First-principles data

formula  space group  method  result
La3BiS6  R-3, #148  r2SCAN+rVV10  1D u_rms(La) at 0 K 0.038 angstrom; 1D u_rms(Bi) at 0 K 0.036 angstrom; 1D u_rms(S) at 0 K 0.056 angstrom
Sr3ScRhO6  R-3c, #167  r2SCAN  1D u_rms(Sr) at 0 K 0.038 angstrom; 1D u_rms(Sc) at 0 K 0.039 angstrom; 1D u_rms(Rh) at 0 K 0.029 angstrom; 1D u_rms(O) at 0 K 0.056 angstrom
BaZnMnTe3  Cmcm, #63  r2SCAN+rVV10  1D u_rms(Ba) at 0 K 0.045 angstrom; 1D u_rms(Zn) at 0 K 0.050 angstrom; 1D u_rms(Mn) at 0 K 0.058 angstrom; 1D u_rms(Te) at 0 K 0.042 angstrom
Mn2Co21B6  Fm-3m  r2SCAN  1D u_rms(Mn) at 0 K 0.043 angstrom; 1D u_rms(Co) at 0 K 0.040 angstrom; 1D u_rms(B) at 0 K 0.060 angstrom
Gd3AlO  Pm-3m, #221  r2SCAN  1D u_rms(Gd) at 0 K 0.035 angstrom; 1D u_rms(Al) at 0 K 0.058 angstrom; 1D u_rms(O) at 0 K 0.055 angstrom
Sr2MnAsO6  I4/m  r2SCAN+U  1D u_rms(Sr) at 0 K 0.039 angstrom; 1D u_rms(Mn) at 0 K 0.037 angstrom; 1D u_rms(As) at 0 K 0.031 angstrom; 1D u_rms(O) at 0 K 0.057 angstrom
ZnIr2Te4  Fd-3m, #227  r2SCAN+rVV10  1D u_rms(Zn) at 0 K 0.047 angstrom; 1D u_rms(Ir) at 0 K 0.028 angstrom; 1D u_rms(Te) at 0 K 0.033 angstrom
CrTaO4  I41md  r2SCAN+U  1D u_rms(Cr) at 0 K 0.035 angstrom; 1D u_rms(Ta) at 0 K 0.027 angstrom; 1D u_rms(O) at 0 K 0.052 angstrom
Cu3AsS4  P-43m, #215  r2SCAN  1D u_rms(Cu) at 0 K 0.052 angstrom; 1D u_rms(As) at 0 K 0.041 angstrom; 1D u_rms(S) at 0 K 0.052 angstrom
CoMnO4  Pmc21, #26  r2SCAN+U+rVV10  1D u_rms(Co) at 0 K 0.035 angstrom; 1D u_rms(Mn) at 0 K 0.037 angstrom; 1D u_rms(O) at 0 K 0.051 angstrom
Ba2H3I  P-3m1, #164  r2SCAN  1D u_rms(Ba) at 0 K 0.042 angstrom; 1D u_rms(H) at 0 K 0.160 angstrom; 1D u_rms(I) at 0 K 0.047 angstrom
Rb4CaBr6  R-3c, #167  r2SCAN+rVV10  1D u_rms(Rb) at 0 K 0.058 angstrom; 1D u_rms(Ca) at 0 K 0.054 angstrom; 1D u_rms(Br) at 0 K 0.055 angstrom
Co7O2(AsO6)(AsO4)  Imma, #74  r2SCAN+U  1D u_rms(Co) at 0 K 0.041 angstrom; 1D u_rms(As) at 0 K 0.033 angstrom; 1D u_rms(O) at 0 K 0.054 angstrom
LiCuO2  C2/m, #12  r2SCAN  1D u_rms(Li) at 0 K 0.090 angstrom; 1D u_rms(Cu) at 0 K 0.038 angstrom; 1D u_rms(O) at 0 K 0.057 angstrom
MgZnSnO4  Imma, #74  r2SCAN  1D u_rms(Mg) at 0 K 0.049 angstrom; 1D u_rms(Zn) at 0 K 0.041 angstrom; 1D u_rms(Sn) at 0 K 0.030 angstrom; 1D u_rms(O) at 0 K 0.051 angstrom
La2GaN3  C2/c, #15  r2SCAN  1D u_rms(La) at 0 K 0.034 angstrom; 1D u_rms(Ga) at 0 K 0.036 angstrom; 1D u_rms(N) at 0 K 0.061 angstrom